First-principles data

compound & symmetry & case & method & remark & result \\
\hline
Ni3O8 & R-3 & - & PBEsol+DMFT & not the ground state & Sommerfeld constant 78.09 mJ/(mol K²) \\
V5C4N & No. 166 & at the lattice parameters of Nb5C4N & PBEsol+DMFT & - & Sommerfeld constant 31.34 mJ/(mol K²) \\
CeMn(AsO4)2 & I-4m2 & - & r2SCAN+U & - & vib. entropy (50 K) 19 J/(mol K); vib. entropy (100 K) 71 J/(mol K); vib. entropy (200 K) 174 J/(mol K); vib. entropy (298 K) 257 J/(mol K); vib. entropy (600 K) 433 J/(mol K); vib. entropy (1000 K) 577 J/(mol K) \\
a-Hf0.59Si0.23Y0.18OxNy (N/(N+O) = 0.24) & - & - & r2SCAN+rVV10 & a learned potential made the glass & phonon contribution to the entropy at room temperature 2.30 k_B per atom; zero-point vibrational energy 74.9 meV atom⁻¹ \\
SrGaO3 & No. 221 & - & r2SCAN, quasi-harmonic to first order, at constant pressure, with the electrons' part, if any & - & Cp(300 K) from r2SCAN 111.0 J/(mol K) \\
BiScSe & No. 129 & - & r2SCAN+rVV10 & - & energy above hull (E_hull) 112 meV atom⁻¹; cohesive energy Ec 4.34 eV/atom; N(EF) 0.46 per eV per atom; bare Sommerfeld coefficient 3.27 mJ/(mol K²); ρ 7.31 g/cc; ΔEf with SOC -1.175 eV/atom \\
Ba6PdPtAg2 & No. 14 & - & r2SCAN & - & energy above hull (E_hull) 32 meV atom⁻¹; cohesive energy Ec 3.20 eV/atom; N(EF) 0.61 per eV per atom; bare Sommerfeld coefficient 14.4 mJ/(mol K²); ρ 5.43 g/cc; ΔEf with SOC -0.411 eV/atom \\
Ba2Au2SnP & No. 187 & - & r2SCAN & - & energy above hull (E_hull) 43 meV atom⁻¹; cohesive energy Ec 3.81 eV/atom; N(EF) 0.49 per eV per atom; bare Sommerfeld coefficient 6.96 mJ/(mol K²); ρ 7.79 g/cc; ΔEf with SOC -0.886 eV/atom \\
Ba5Ga2Sb & No. 140 & - & r2SCAN & - & energy above hull (E_hull) 0.0 meV atom⁻¹; cohesive energy Ec 2.97 eV/atom; N(EF) 0.45 per eV per atom; bare Sommerfeld coefficient 8.40 mJ/(mol K²); ρ 4.84 g/cc; ΔEf with SOC -0.673 eV/atom \\
Rh2PdZn4 & No. 139 & - & r2SCAN & - & energy above hull (E_hull) 32 meV atom⁻¹; cohesive energy Ec 3.45 eV/atom; N(EF) 0.15 per eV per atom; bare Sommerfeld coefficient 2.38 mJ/(mol K²); ρ 9.16 g/cc \\
La3AuGeSe7 & No. 173 & - & r2SCAN+rVV10 & - & vib. entropy (50 K) 68 J/(mol K); vib. entropy (100 K) 190 J/(mol K); vib. entropy (200 K) 365 J/(mol K); vib. entropy (298 K) 478 J/(mol K); vib. entropy (600 K) 682 J/(mol K); vib. entropy (1000 K) 834 J/(mol K) \\
YAg2Zn2 & No. 139 & - & r2SCAN & - & energy above hull (E_hull) 72 meV atom⁻¹; cohesive energy Ec 2.81 eV/atom; N(EF) 0.48 per eV per atom; bare Sommerfeld coefficient 5.65 mJ/(mol K²); ρ 7.53 g/cc \\